r2SCAN gives ScNi2Ga on diamond(001) an interface energy of 3.55 J/m².

r2SCAN predicts that the CoSi/Ga2AsP(001) interface has an interface energy of 1.84 J/m².

r2SCAN gives MgPd on Si(111) an interface energy of 0.44 J/m².

r2SCAN gives the ZrNi/diamond(001) interface an interface energy of 2.18 J/m².

r2SCAN gives the Cr3Ge/Ge(111) interface an interface energy of 1.71 J/m².

r2SCAN predicts that Ti2Pd3 on Si(001) has an interface energy of 0.27 J/m².

r2SCAN predicts that the TiRe/GaSb(001) interface has an interface energy of 0.43 J/m².

r2SCAN gives the Ga/AlN(000-1) interface an interface energy of 1.63 J/m².

r2SCAN gives the Hf5Ge3/6H-SiC(000-1) interface an interface energy of 1.50 J/m².

r2SCAN gives the CaAg/Si(001) interface an interface energy of -0.02 J/m².

r2SCAN predicts that AuAl2 on GaP(001) has an interface energy of 1.02 J/m².

r2SCAN predicts that the Nb5Si3/Si(111) interface, with As segregation has an interface energy of 1.22 J/m².